DFT results

| Formula | Symmetry | Method | DOS within ~0.2 eV of E_F [states/eV per atom] | Average band velocity magnitude at E_F [10⁵ m/s] |
|---|---|---|---|---|
| PtS | #186 | M06-SX | 0.550 | 7.034 |